According to r2SCAN+rVV10, ordered In₀.₆Ga₀.₄Sb (space group I-4m2) has a density of 5.65 g/cm³, an energy above competing phases of 15 meV/atom and a cohesive energy of 2.99 eV/atom. According to r2SCAN, B4 Os4 Th1 (space group P4₂/n) has a density of 14.91 g/cm³, an energy above competing phases of -46 meV/atom, a cohesive energy of 7.45 eV/atom and a states at Fermi level of 0.05 per eV per atom. According to r2SCAN+rVV10, melt-quenched amorphous Ge₂₆Te₂₂Se₅₂ (at.%) (remark: a learned potential made the glass) has a density of 4.49 g/cm³. At the r2SCAN+rVV10 level, melt-quenched amorphous HfO₂–Al₂O₃–TiO₂ (65.8 mol% HfO₂, 24.2 mol% Al₂O₃, 9.9 mol% TiO₂) (remark: a learned potential made the glass) shows a density of 7.09 g/cm³. According to r2SCAN, Pd1 V6 W1 (space group Pmmm) has a density of 9.040 g/cm³ and a mean distance to the nearest neighbour of 2.581 Å. According to r2SCAN, Al3 Ge2 Re1 Ru2 (space group P-4n2) has a density of 8.51 g/cm³, an energy above competing phases of 210 meV/atom, a cohesive energy of 5.12 eV/atom and a states at Fermi level of 0.79 per eV per atom. According to r2SCAN, N6 Ti3 W1 (space group Fdd2) has a density of 6.20 g/cm³, a cohesive energy of 6.22 eV/atom and a states at Fermi level of 0.05 per eV per atom. At the r2SCAN level, Pt1 Rh1 Ta1 (space group Pnma) shows a density of 17.01 g/cm³, an energy above competing phases of 73 meV/atom, a cohesive energy of 7.01 eV/atom and a states at Fermi level of 0.58 per eV per atom. At the r2SCAN level, Ti3SnO8 (space group P2) shows a density of 5.07 g/cm³, an energy above competing phases of 23 meV/atom and a cohesive energy of 6.28 eV/atom. According to r2SCAN, Cs2 Pb2 S2 Se2 Sr1 (space group C2/m) has a density of 5.170 g/cm³, a mean distance to the nearest neighbour of 2.931 Å, a lattice constant b of 4.255 Å, a lattice constant c of 8.840 Å, a β of the conventional cell of 116.2 ° and a mean distance from the Pb site to its 3 nearest neighbours of 2.760 Å. According to r2SCAN+U, Ge2 O27 W9 (space group Cm) has a density of 6.75 g/cm³. At the r2SCAN+rVV10 level, Ag1 Ga1 Te3 Zn1 (space group P-4) shows a density of 5.88 g/cm³, an energy above competing phases of 16 meV/atom and a cohesive energy of 2.93 eV/atom. At the r2SCAN level, Hf5O2N5 (space group C2/m) shows a density of 11.86 g/cm³, an energy above competing phases of 60 meV/atom, a cohesive energy of 7.44 eV/atom and a states at Fermi level of 0.08 per eV per atom. According to r2SCAN+rVV10, melt-quenched amorphous ZrO₂–Al₂O₃–TiO₂ (81.9 mol% ZrO₂, 6.4 mol% Al₂O₃, 11.7 mol% TiO₂) (remark: a learned potential made the glass) has a density of 5.06 g/cm³. According to r2SCAN+rVV10, melt-quenched amorphous SiO₂–MgO–Al₂O₃ (81.4 mol% SiO₂, 15.5 mol% MgO, 3.1 mol% Al₂O₃) (remark: a learned potential made the glass) has a density of 2.408 g/cm³, a Young's modulus of 74.106 GPa, a mean coordination of the cations of 4.094, a mean bond length of 1.699 Å and a formation energy of -2.966 eV/atom. At the r2SCAN level, Ag2 Hf1 O3 (space group R3c) shows a density of 8.17 g/cm³, an energy above competing phases of 31 meV/atom and a cohesive energy of 5.38 eV/atom. At the PBEsol level, Al1 La3 Y2 (space group P4/mmm) shows a density of 5.560 g/cm³, a mean distance to the nearest neighbour of 3.377 Å, a lattice constant a of 3.672 Å, a lattice constant c of 13.77 Å and a mean distance from the Al site to its 12 nearest neighbours of 3.365 Å. According to r2SCAN, Cr2 V6 W1 (space group P-1) has a density of 8.21 g/cm³. At the r2SCAN+rVV10 level, melt-quenched amorphous In₁₆Se₇₃S₁₁ (at.%) (remark: a learned potential made the glass) shows a density of 4.55 g/cm³. At the r2SCAN+U level, Cu3 Ge1 O11 Ta3 (space group R-3c) shows a density of 8.14 g/cm³. According to r2SCAN+rVV10, melt-quenched amorphous Al₀.₇Si₀.₁₄Hf₀.₀₉La₀.₀₇O₁.₂₆N₀.₂₄ (remark: a learned potential made the glass) has a density of 4.09 g/cm³. According to r2SCAN, Os1 Pt1 Re8 (space group P2₁/m) has a density of 21.31 g/cm³, an energy above competing phases of 15 meV/atom, a cohesive energy of 7.53 eV/atom and a states at Fermi level of 0.65 per eV per atom. At the r2SCAN level, Zr6CoGa2 (space group P-62m) shows a density of 6.94 g/cm³, an energy above competing phases of 12 meV/atom, a cohesive energy of 5.35 eV/atom and a states at Fermi level of 0.96 per eV per atom. According to r2SCAN, Hf2 Rh3 Sm1 (space group P4/mmm) has a density of 12.16 g/cm³, an energy above competing phases of 4 meV/atom and a states at Fermi level of 0.80 per eV per atom. According to r2SCAN, As1 C1 Mg1 Sc2 (space group P4/mmm) has a density of 3.969 g/cm³, a mean distance to the nearest neighbour of 2.349 Å, a lattice constant a of 4.477 Å, a lattice constant c of 4.199 Å and a mean distance from the As site to its 12 nearest neighbours of 3.101 Å. At the r2SCAN+rVV10 level, Br6 Cd1 Sn2 (space group P-31m) shows a density of 4.709 g/cm³, a mean distance to the nearest neighbour of 2.846 Å, a lattice constant a of 7.299 Å, a lattice constant c of 6.338 Å and a mean distance from the Sn site to its 6 nearest neighbours of 2.989 Å. At the r2SCAN level, Fe2 H13 Mn5 (space group R3m) shows a density of 4.48 g/cm³, an energy above competing phases of 56 meV/atom, a cohesive energy of 2.84 eV/atom and a states at Fermi level of 0.13 per eV per atom. According to r2SCAN, V2WCo9 (space group R3m) has a density of 10.3 g/cm³. At the r2SCAN level, Ba4 Ga3 Si1 (space group Pmm2) (NM calculation) shows a density of 4.71 g/cm³, a cohesive energy of 3.13 eV/atom and a states at Fermi level of 1.043 per eV per atom. According to vdW-DF-cx, Hf1 Te5 (space group Cmcm) has a density of 6.96 g/cm³, an energy above competing phases of 0 meV/atom and a states at Fermi level of 0.09 per eV per atom. As measured, Hf1 Te5 (Cmcm) has a density of 6.858 g/cm³ (X-ray lattice constants). At the r2SCAN level, Ca1 O5 Ru2 (space group C2/c) shows a density of 6.18 g/cm³, an energy above competing phases of 84 meV/atom and a cohesive energy of 5.27 eV/atom. According to r2SCAN, imiterite (Ag₂HgS₂) (space group P2₁/c) has a density of 7.69 g/cm³, an energy above competing phases of 13 meV/atom and a cohesive energy of 2.57 eV/atom. Measurements on it find a density of 7.846 g/cm³ (imiterite, calculated from cell, X-ray).